First-principles data

When YNb2O5N in P1 is calculated with r2SCAN, the cell volume (Z = 4) is 441.0 Å³.

When PtSi2 in Pnnm is calculated with PBEsol, the unit cell volume is 94.52 Å³ and the number of formula units Z is 2.

When MgTiIrZn in F-43m is calculated with r2SCAN, the cell volume V (Z = 4) is 241.5 Å³.

We ran optB88-vdW on NbN (niobium(III) nitride) in Pm-3m and found that its unit cell volume is 77.23 Å³ and its number of atoms in the cell is 6.

When Rh2Ti4S9 in P-3c1 is calculated with r2SCAN, the unit cell volume (30 atoms) is 519.0 Å³.

When CsRh2P2 in I4/mmm is calculated with r2SCAN, the unit-cell volume is 223.2 Å³, the number of atoms in the cell is 10 and the volume per atom is 22.32 Å³.

When ScPd2In2 in P-3m1 is calculated with r2SCAN, the unit-cell volume is 99.97 Å³ and the number of atoms in the cell is 5.

When LiAlP2 in P-421m is calculated with r2SCANh, the unit cell volume is 148.0 Å³, the number of formula units Z is 2 and the volume per atom is 18.50 Å³.

We ran r2SCAN+rVV10 on Ni2WO5 in P-1 and found that its unit cell volume (Z = 2) is 167.8 Å³.

When Be2GeSiAsP3 in P1 is calculated with MACE-MPA-0+D3(BJ) (machine-learned potential), the volume of the conventional unit cell is 137.2 Å³, the number of atoms in the cell is 8 and the volume per atom is 17.15 Å³.

When Ac2OsTe in R-3m is calculated with r2SCAN, the unit cell volume (hexagonal axes, 12 atoms) is 402.7 Å³.

We ran PBE on ScCu in R-3m and found that its conventional cell volume (hexagonal axes) is 104.1 Å³ and its number of formula units Z is 3.

We ran GFN1-xTB (tight binding) on Ga7AlSbP2As5 in Pm and found that its cell volume is 382.7 Å³ and its number of atoms in the cell is 16.

When CsNaLi4AsP in Pmm2 is calculated with r2SCAN+rVV10, the cell volume V is 183.9 Å³ and the number of formula units Z is 1.

We ran r2SCAN on Li2CaMgCl6 in R3 and found that its unit cell volume (hexagonal axes, Z = 3) is 648.9 Å³.

When alpha-plumbous oxide in P4/nmm is calculated with r2SCAN+D3(BJ), the cell volume is 80.18 Å³ and the number of formula units Z is 2.